Formula & Space group & Functional & Remark & Result \\
\hline
CdHSeF & P6cc & DFT-r2SCAN & - & volume of the conventional unit cell 911.5 Å³; number of formula units Z 12 \\
MoZnSb & I4mm & DFT (LDA) & - & volume of the conventional unit cell (Z = 2) 98.17 Å³ \\
K4GeSe4 & Pnma & r2SCAN+rVV10 & - & unit cell volume (36 atoms) 1165 Å³; volume per atom 32.37 Å³ \\
NbWVC₃ & Amm2 & DFT-r2SCAN & - & unit cell volume (Z = 2) 125.2 Å³ \\
ScZr₃Sb₂ & I4mm & DFT-r2SCAN & - & cell volume V 273.7 Å³; number of atoms in the cell 12 \\
Au₂CdSnSe₄ & I-42m & DFT-HSE06 & - & volume of the conventional unit cell (16 atoms) 442.8 Å³ \\
Mg₂ScWS₃O₃ & P1 & r2SCAN+D3(BJ)-ATM & - & volume of the unit cell 156.2 Å³; number of formula units Z 1; volume per atom 15.62 Å³ \\
Nb2GaC MAX phase & P63/mmc & PET-OMat-S (machine-learned potential) & - & unit-cell volume 118.2 Å³; number of formula units Z 2 \\
Hf₃Ti₉Sn₆C₈ & Pm & DFT-r2SCAN & - & unit cell volume (26 atoms) 385.1 Å³; volume per atom 14.81 Å³ \\
HgIBr & Cmc21 & DFT-PBE & - & cell volume V (12 atoms) 545.0 Å³ \\
In₂AsSb & P3m1 & RPBE & - & unit cell volume 135.4 Å³; number of formula units Z 1; volume per atom 33.84 Å³ \\
LaAsP₄ & P-1 & DFT-r2SCAN & - & unit cell volume (Z = 2) 266.3 Å³ \\
GeSb₂S₄ & I-4m2 & MACE-MPA-0 (machine-learned potential) & - & unit cell volume (14 atoms) 328.1 Å³ \\
Co₃Ga & I4/mmm & DFT-HSE06 & doubtful & cell volume V (Z = 2) 98.61 Å³ \\
CoNi2PdGe2Si2 & Pm & DFT-PBE & - & volume of the conventional unit cell (Z = 1) 108.7 Å³; volume per atom 13.59 Å³ \\
Ta₄CN₃ & P6₃/mmc & DFT-r2SCAN & - & unit cell volume 173.4 Å³; number of formula units Z 2 \\
Cd₂Sn₂HgTe₅ & P1 & DFT-PBEsol & - & volume of the conventional unit cell (10 atoms) 284.1 Å³ \\
SrMoS₃ & Pm-3m & DFT (LDA) & - & unit cell volume 102.8 Å³; number of atoms in the cell 5 \\
Ta₂Co & I4/mcm & SevenNet-l3i5 (machine-learned potential) & - & volume of the unit cell 187.1 Å³; number of formula units Z 4 \\
Zr6RuSi2 & P-62m & BLYP & - & conventional cell volume 185.7 Å³; number of atoms in the cell 9 \\
NaAgLiRhH₆ & P3m1 & DFT-r2SCAN & - & conventional cell volume (10 atoms) 116.7 Å³ \\
NaCaLuF6 & P3 & DFT-r2SCAN & - & unit cell volume 106.4 Å³; number of formula units Z 1 \\
C₁₆H₁₁IO & P1 & rVV10 & - & unit-cell volume 312.7 Å³; number of formula units Z 1 \\
PbS₂ (lead disulfide) & Fm-3m & DFT-r2SCAN & - & unit cell volume (12 atoms) 304.4 Å³; volume per atom 25.37 Å³ \\
YScZn2 & P4/mmm & r2SCAN+D3(BJ) & - & unit-cell volume (4 atoms) 80.27 Å³ \\
Ca2Cu15Ag2 & R-3m & DFT-r2SCAN & - & unit cell volume (hexagonal axes, Z = 3) 803.1 Å³; volume per atom 14.09 Å³ \\
Ti₂SnS₂Se₄ & P3m1 & HSE06+D3(BJ) & - & volume of the conventional unit cell 189.0 Å³; number of formula units Z 1 \\
Zn₂SeS & P-4m2 & rev-vdW-DF2 & - & cell volume 86.81 Å³; number of formula units Z 1; volume per atom 21.70 Å³ \\
ScRhIn₅ & P4/mmm & DFT-r2SCAN & - & cell volume V 152.9 Å³; number of atoms in the cell 7 \\
AuTeI & P2₁/c & r2SCAN-L & - & unit cell volume (Z = 4) 423.2 Å³; volume per atom 35.27 Å³ \\
AuInO2 & P4mm & PBE+D3(BJ) & - & conventional cell volume 56.27 Å³; number of atoms in the cell 4; volume per atom 14.07 Å³ \\
Ca2MgO3 & P-3m1 & MACE-MPA-0 (machine-learned potential) & - & cell volume 75.44 Å³; number of formula units Z 1 \\